- hexagonal GaAl<sub>5</sub> [P6<sub>3</sub>/mmc]: DFT-r2SCAN volume of the unit cell 193.2 Å³, number of formula units Z 2
- orthorhombic CaMn<sub>2</sub>O<sub>4</sub> [Fdd2]: DFT-r2SCAN cell volume V (Z = 8) 661.9 Å³, volume per atom 11.82 Å³
- cubic zinc(II) sulfide: DFT-r2SCAN cell volume V (Z = 4) 156.6 Å³
- tetragonal Sr<sub>2</sub>CuMn<sub>3</sub>P<sub>4</sub> [P-4m2]: DFT-PBEsol unit cell volume 162.8 Å³, number of atoms in the cell 10
- tetragonal Cs<sub>2</sub>N<sub>3</sub>Br [P4/mbm]: mBEEF cell volume (12 atoms) 352.5 Å³
- triclinic AlGaAs<sub>2</sub> [P1]: GFN1-xTB (tight binding) cell volume 364.7 Å³, number of formula units Z 4, volume per atom 22.80 Å³
- alpha-GeTe [R3m]: DFT-PBE unit cell volume (hexagonal axes) 170.3 Å³, number of atoms in the cell 6
- orthorhombic Lu<sub>5</sub>Au<sub>2</sub>Te<sub>2</sub> [Cmce]: r2SCAN+rVV10 unit cell volume 901.8 Å³, number of formula units Z 4
- SnBi4Po7 [P-3m1]: rev-vdW-DF2 conventional cell volume 438.7 Å³, number of atoms in the cell 12
- hexagonal La2O3 [P-3m1]: SCAN cell volume V (5 atoms) 81.45 Å³
- α-rhodium sesquioxide: PET-OMat (a learned potential that was trained on PBE), at its own relaxed structure and not DFT's volume of the unit cell (hexagonal axes, 30 atoms) 324.6 Å³, volume per atom 10.82 Å³
- cubic MgZnRh<sub>4</sub>O<sub>8</sub> [F-43m]: PBE+U conventional cell volume 643.2 Å³, number of formula units Z 4
- Mg3Hg2STe4 [Cm]: DFT-r2SCAN unit cell volume 647.0 Å³, number of atoms in the cell 20
- monoclinic Pd<sub>2</sub>NiAu<sub>3</sub>Sn<sub>6</sub> [C2/m]: DFT-r2SCAN unit cell volume (Z = 2) 497.0 Å³
- cubic Ca<sub>2</sub>NiO<sub>4</sub> [Fd-3m]: N12 volume of the unit cell 732.1 Å³, number of atoms in the cell 56, volume per atom 13.07 Å³
- cubic Hf<sub>3</sub>Pt [Pm-3n]: DFT-r2SCAN cell volume V 154.8 Å³, number of atoms in the cell 8
- Li3AlGa2O6 [Cm]: r2SCAN+D3(BJ) unit-cell volume (24 atoms) 247.7 Å³
- cubic platinum monosulfide [Fm-3m]: BEEF-vdW unit cell volume (Z = 4) 131.3 Å³
- RbK₂BiCl₆ (rubidium potassium bismuth chloride) [R3]: r2SCAN+rVV10 unit cell volume (hexagonal axes) 1021 Å³, number of atoms in the cell 30
- tetragonal Pt<sub>4</sub>Si [I4/mcm]: DFT-r2SCAN cell volume V (40 atoms) 609.6 Å³, volume per atom 15.24 Å³
- 2H-tin(IV) sulfide: r2SCAN+D3(BJ) unit-cell volume 68.90 Å³, number of atoms in the cell 3
- monoclinic Hf<sub>2</sub>SnGeO<sub>8</sub> [P2]: PET-OMat-S (machine-learned potential) volume of the conventional unit cell 159.9 Å³, number of formula units Z 1
- ilmenite-type manganese metagermanate [R-3]: PBE+U volume of the unit cell (hexagonal axes, 30 atoms) 331.7 Å³, volume per atom 11.06 Å³
- cubic Sc<sub>2</sub>BeHg [Fm-3m]: DFT-PBEsol unit-cell volume 297.8 Å³, number of atoms in the cell 16